We ran PBEsol with spin–orbit coupling on CsCl-type IrAl and found that its plasma frequency ω$_p$ is 4.0 eV, its root mean square electron velocity on the Fermi surface is 0.65 ×10⁶ m/s, its total DOS at the Fermi level (both spins) is 0.20 per eV per atom, its Eliashberg coupling constant λ is 0.10, its electron–phonon transport coupling constant λ$_{tr}$ is 0.07 and its λ$_{tr}$-weighted median phonon energy is 15 meV. We ran r²SCAN shifted to the HSE06 gap on Ti$_3$Pt$_4$Sb$_4$ (I$\bar{4}$2m) and found that its theoretical blueshift of the absorption onset from the bandgap is 0.51 eV, its absorption threshold for vertical transitions at α = 10 μm⁻¹ is 2.19 eV, its direct optical absorption coefficient α at λ = 589 nm is 4.8 per μm and its maximum theoretical PV efficiency for a 0.5-micrometer-thick absorber (direct absorption only) is 16.9 %. We ran r²SCAN+U on Ba$_2$FeNbO$_6$ (Fm$\bar{3}$m) and found that its incompressibility is 165 GPa. We ran r²SCAN+rVV10 on MoBS$_3$ (P$\bar{3}$m1) and found that its theoretical band gap E$_g$ is 1.10 eV. When amorphous In53Ga21Zn16Sn10 oxide is calculated with r²SCAN+rVV10 (remark: a learned potential made the glass), the harmonic heat capacity at 500 K is 0.460 J/(g K) and the harmonic heat capacity at 600 K is 0.473 J/(g K). We ran r²SCAN with spin–orbit coupling on monoclinic CsCrO3(OH) (#14) and found that its magnitude of the valence-band spin splitting is 0.00 meV, its valence-band spin-splitting constant is 0.00 eV Å, its conduction-electron spin splitting is 0.00 meV and its spin-splitting strength α in the conduction band is 0.00 eV Å. We ran r²SCAN with spin–orbit coupling on holes in Cu$_2$MgSnTe$_4$ (I$\bar{4}$) (remark: The undoped crystal's own electrons and holes change the coefficient by 10 μV/K or more up to 10¹⁹ per cm³ at 300 K, up to 10²⁰ at 600 K and up to 10²⁰ at 900 K, and the second set's often at heavier doping and lower temperature too. Those values, of which some even have their sign reversed, hang on the gap, and on giving electrons and holes the same relaxation time. r2SCAN usually makes a gap too narrow. HSE06 gives these bands a gap of 0.54 eV) and found that its Seebeck coefficient at 600 K and a carrier concentration of 1e+18 cm⁻³ is -53 uV/K, its Seebeck coefficient at 600 K and a carrier concentration of 1e+19 cm⁻³ is 16 uV/K, its Seebeck coefficient at 600 K and a carrier concentration of 1e+20 cm⁻³ is 164 uV/K and its Seebeck coefficient at 600 K and a carrier concentration of 1e+21 cm⁻³ is 73 uV/K. When Ba$_3$Sn$_4$Bi (I4/mcm) is calculated with r2SCAN, the mean Bader charge on barium atoms is 1.24 e, the mean Bader charge on tin atoms is -0.58 e and the mean Bader charge on bismuth atoms is -1.40 e. When TaNbRhAu (P4mm) is calculated with r2SCAN, the plasma energy is 4.14 eV, the v$_F$,rms is 3.97 ×10⁵ m/s, the ρ$_0$ × λ is 12.4 ×10⁻¹⁶ Ω m², the lowest free-carrier plasma energy is 2.89 eV, the ħω_p (max) is 4.64 eV and the electrical resistivity times electron mean free path (ρ·λ) for transport along the best axis is 10.0 ×10⁻¹⁶ Ω m². We ran r2SCAN on Rh$_7$Bi (Fm$\bar{3}$m) (remark: metallic, and in good metals electrons carry most of the heat) and found that its ratio of bulk to shear moduli (K/G) is 2.10, its v$_l$ is 5.46 km s⁻¹, its S-wave velocity V$_S$ is 2.95 km s⁻¹, its Debye velocity is 3.29 km s⁻¹, its Debye temp. is 399 K and its κ$_{min}$ is 1.0 W/m·K. We ran BLYP on a neutral Ga vacancy (5-fold site) in LaRhNiGa2 (P4/nmm) (30-atom cell, from the pure elements) (remark: doubtful: it includes the strain energy of another functional's geometry) and found that its E$_{form}$ is 1.52 eV. We ran r2SCAN on SrPt$_2$Ga$_5$ (Immm) and found that its real part ε$_1$ of the complex permittivity for 633 nm light is -11 and its imaginary relative permittivity (2nk) at 633 nm is 25. We ran r2SCAN on LaPdSb (P6$_3$mc) and found that its D$_{calc}$ is 7.96 g/cm^3, its energy above the lowest-energy combination of other phases is -96 meV/atom, its cohesive energy (E$_{coh}$) is 4.79 eV atom⁻¹ and its N(E$_F$) is 0.14 per eV per atom. We ran r2SCAN on Mg2As (I4/mmm) and found that its density of states at the Fermi level is 0.16 per eV per atom. We ran r²SCAN+rVV10 with HSE06 band edges on a β-Mg$_2$Si(110)/rhombohedral RbLaO$_2$(0001) stack, fit 4 and found that its E$_v$(film) - E$_v$(substrate) is -0.102 eV and its E$_c$(film) - E$_c$(substrate) is -4.31 eV. We ran r²SCAN+rVV10 on Rb$_3$TlO$_2$ (Pmmn) and found that its shortest Tl–O bond length is 2.20 Å and its shortest Rb–O bond length is 2.71 Å. We ran HSE06 on holes in SmAsO4 (I41/amd) and found that its maximum PF/τ at 300 K is 35 ×10¹⁰ W/(m K² s), its maximum PF/τ at 600 K is 58 ×10¹⁰ W/(m K² s) and its maximum PF/τ at 900 K is 64 ×10¹⁰ W/(m K² s). We ran r²SCAN+rVV10 with HSE06 band edges on a cubic TiRu(110)/cubic InP(110) Schottky contact (remark: this method failed a lab check: a barrier's change between two metals on one substrate) and found that its Schottky barrier to the conduction band is -0.0303 eV and its Schottky barrier to the valence band is 1.41 eV. We ran r²SCAN+rVV10 on Rb$_3$SbSe$_4$ (Pnma) and found that its m*$_{DOS}$ (electrons) is 0.54 m_0, its CB effective density of states at 300 K is 9.9e+18 cm⁻³, its energy separation between the two lowest conduction bands is 0.30 eV, its hole effective mass m$_p$* is 4.0 m_0, its m$_{dh}$* is 4.1 m_0 and its N$_v$ at 300 K is 2.1e+20 cm⁻³. When NiSeO$_3$ (Pnma) is calculated with r²SCAN+U, the percent change in lattice parameter a per 1% change in volume is 0.37, the axial strain ε$_b$ (%) at a volume strain of 1% is 0.40 and the percent change in lattice parameter c per 1% change in volume is 0.23. We ran G0W0+BSE on Ca$_2$ScBiO$_6$ (Fm$\bar{3}$m) and found that its ground-state direct-exciton binding energy is 0.619 eV and its n(589 nm) with excitonic effects is 2.059. When C$_{13}$H$_{19}$NO$_7$ (P2$_1$) is calculated with r²SCAN with spin–orbit coupling, the magnitude of the valence-band spin splitting is 0.00 meV and the conduction-electron spin splitting is 0.00 meV. When CrTa$_2$O$_5$N (Pmn2$_1$) is calculated with r²SCAN+U, the mean Bader charge on chromium atoms is 1.90 e, the mean Bader charge on tantalum atoms is 2.96 e, the mean Bader charge on oxygen atoms is -1.27 e and the mean Bader charge on nitrogen atoms is -1.47 e. When PbMg$_2$Cl$_6$ (P$\bar{3}$1m) is calculated with r²SCAN shifted to the HSE06 gap with spin–orbit coupling, the absorption threshold for vertical transitions at α = 1 μm⁻¹ is 4.20 eV, the theoretical blueshift of the absorption onset from the bandgap is 0.00 eV, the absorption threshold for vertical transitions at α = 10 μm⁻¹ is 4.39 eV, the direct optical absorption coefficient α at λ = 589 nm is 0.00 per μm and the maximum theoretical PV efficiency for a 0.5-micrometer-thick absorber (direct absorption only) is 0.0 %. We ran r²SCAN with HSE06 band edges on a vacant Ga site in Ag$_2$Ga$_2$TeS$_3$ (C2) and found that its trap level E$_t$ − E$_v$ (−/2−) is 1.15 eV, its trap depth E$_c$ − E$_t$ (−/2−) is 0.76 eV, its trap level E$_t$ − E$_v$ (2−/3−) is 1.57 eV and its trap depth E$_c$ − E$_t$ (2−/3−) is 0.34 eV. We ran PBEsol on Sc$_2$InGaN$_4$ (Cmmm) (+3.6% biaxial strain in the (100) plane) and found that its E$_{strain}$ is 36.34 meV/atom and its avg. in-plane stress (+ = tension) is 14.01 GPa. When CuMg30NbO32 (P4/mmm) is calculated with r²SCAN shifted to the HSE06 gap, the long-wavelength index of refraction is 1.74, the ε$_∞$ is 3.02, the index of refraction at 589 nm is 1.76, the zero-frequency electronic birefringence Δn(0) is 0.034, the birefringence at a wavelength of 589 nm is 0.045 and the absorption threshold for vertical transitions at α = 1 μm⁻¹ is 3.93 eV. When S on O's site in cubic Sc2O3 (Ia-3) (in the growth that favours it most) is calculated with r²SCAN with HSE06 band edges (remark: further charges may be stable), the defect formation enthalpy with the Fermi energy at midgap is 2.30 eV. When C$_{11}$H$_{11}$BrO$_2$ (P$\bar{1}$) is calculated with r²SCAN+rVV10, the conduction-band effective mass at 6° from [1$\bar{1}$1] is 4.7 m_0 and the electron m* at 24° relative to the a axis is 22 m_0. When Y2Al2Ge3 (C2/m) is calculated with r2SCAN (remark: metallic, and in good metals electrons carry most of the heat), the ratio of bulk to shear moduli (K/G) is 2.13, the v$_l$ is 4.97 km s⁻¹, the S-wave velocity V$_S$ is 2.67 km s⁻¹, the Debye velocity is 2.98 km s⁻¹, the Debye temp. is 320 K and the κ$_{min}$ is 0.75 W/m·K. When Zr3Ir2CuAl3 (P-62m) is calculated with r2SCAN, the atomic volume is 17.1 Å3/atom. When CH$_4$N$_3$Rb (Pnma) is calculated with HSE06, the theoretical direct band gap is 5.41 eV and the theoretical SOC-corrected band gap is 5.41 eV.